Simulation summary

Within PBEsol, monoclinic Hf2SiGe3N8 (#8) is found to have a volume of the conventional unit cell of 303.9 Å³ and a number of formula units Z of 2. Cu3Au-type MnNi3 was studied in r²SCAN, where its volume of the conventional unit cell equals 44.67 Å³ and its number of formula units Z equals 1. La3Os3O11 (Pn-3) was studied in r²SCAN, where its volume of the conventional unit cell (68 atoms) equals 840.5 Å³. monoclinic HgZn2CdSSe3 (#8) was studied in Stillinger-Weber (force field), where its volume of the conventional unit cell equals 391.9 Å³, its number of atoms in the cell equals 16 and its volume per atom equals 24.49 Å³. Within PET-OMat-S (machine-learned potential), monoclinic LuSc2S4 (#12) is found to have a volume of the conventional unit cell (14 atoms) of 295.3 Å³. monoclinic WTi4 (#12) was studied in EAM (force field), where its volume of the conventional unit cell (10 atoms) equals 174.7 Å³. tetragonal Sn3Ge (#122) was studied in MACE-MPA-0 (machine-learned potential), where its volume of the conventional unit cell (16 atoms) equals 415.8 Å³ and its volume per atom equals 25.99 Å³. Within PBEsol, monoclinic Y2ScAlN4 (#10) is found to have a volume of the conventional unit cell of 96.66 Å³ and a number of formula units Z of 1. Sn2S3Te (Pm) was studied in rVV10, where its volume of the conventional unit cell equals 159.7 Å³, its number of atoms in the cell equals 6 and its volume per atom equals 26.61 Å³. K2ReH9 (P-62m) was studied in HSE06+D3, where its volume of the conventional unit cell (36 atoms) equals 404.3 Å³. Within B1WC, tetragonal In2SeCl4 (#139) is found to have a volume of the conventional unit cell (14 atoms) of 414.7 Å³. Within r²SCAN, monoclinic Gd4Al4O11 (#6) is found to have a volume of the conventional unit cell (Z = 1) of 206.0 Å³ and a volume per atom of 10.84 Å³. triclinic In4AlP3As2 (#1) was studied in PBE, where its volume of the conventional unit cell equals 263.4 Å³ and its number of formula units Z equals 1. monoclinic Pb3WO6 (#15) was studied in r2SCAN+rVV10, where its volume of the conventional unit cell (Z = 8) equals 1309 Å³ and its volume per atom equals 16.36 Å³. Zn3Al (C2/m) was studied in PBEsol, where its volume of the conventional unit cell (Z = 2) equals 118.4 Å³. Ti4Nb4Mo3 (C2/m) was studied in r²SCAN, where its volume of the conventional unit cell equals 371.6 Å³ and its number of formula units Z equals 2. Within PBEsol, hexagonal GaGe5 (#187) is found to have a volume of the conventional unit cell of 109.4 Å³ and a number of formula units Z of 1. Within PBEsol, tetragonal BaCd2Sb (#99) is found to have a volume of the conventional unit cell of 125.2 Å³, a number of atoms in the cell of 4 and a volume per atom of 31.30 Å³. Within r²SCAN, monoclinic Sc3Ni4Zn2 (#12) is found to have a volume of the conventional unit cell of 263.5 Å³ and a number of atoms in the cell of 18. Within HSE06, tetragonal Li2MgSbH (#123) is found to have a volume of the conventional unit cell (Z = 1) of 76.60 Å³. trigonal AlBN2 (#156) was studied in PBE, where its volume of the conventional unit cell (8 atoms) equals 66.78 Å³. rhombohedral FeAl3O6 (#146) was studied in r2SCAN+U, where its volume of the conventional unit cell (hexagonal axes, Z = 3) equals 267.6 Å³ and its volume per atom equals 8.920 Å³. monoclinic Ta2WO8 (#8) was studied in MACE-MPA-0 (machine-learned potential) (remark: doubtful), where its volume of the conventional unit cell equals 315.2 Å³ and its number of atoms in the cell equals 22. orthorhombic CsKAuBi (#40) was studied in HSE06, where its volume of the conventional unit cell (Z = 4) equals 658.6 Å³.